DFT results

Q: What does PBE give for NaMnTiI7 in R3?
A: The net moment is 0.00 μB/formula unit.

Q: What does r2SCAN give for Fe4CoP4 in Cm?
A: The net moment is 0.00 μB/formula unit.

Task: estimate the r2SCAN result for ScGe2 in Cmmm.
Answer: net moment 0.00 μB/formula unit

Task: estimate the HSE06 result for FeCo2Rh in I4/mmm (remark: doubtful: the run may have ended in a false, metastable or unconverged electronic or spin state; another spin order may be lower).
Answer: net moment 8.34 μB/formula unit

Task: estimate the r2SCAN result for LaPd in Cmcm.
Answer: net moment 0.00 μB/formula unit

Task: estimate the HSE06 result for Sr3PbS4 in Pmmm.
Answer: net moment 0.00 μB/formula unit

Q: What does r2SCAN give for Sc3TaN4 in Cmmm?
A: The net moment is 0.00 μB/formula unit.

Q: What does r2SCAN give for Mg4RhPt in I422?
A: The net moment is 0.00 μB/formula unit.

Task: estimate the r2SCAN result for ThNi2Ge2 in I4/mmm.
Answer: net moment 0.00 μB/formula unit

Task: estimate the r2SCAN result for Cs4Ni3IrO8 in Amm2 (remark: the magnetic order is undecided).
Answer: net moment 1.00 μB/formula unit

Task: estimate the r2SCAN result for HfCoNiAl in F-43m.
Answer: net moment 1.99 μB/formula unit

Q: What does MN15-L give for Cu5Co7 in P3m1 (remark: another spin order may be lower)?
A: The net moment is 12.64 μB/formula unit.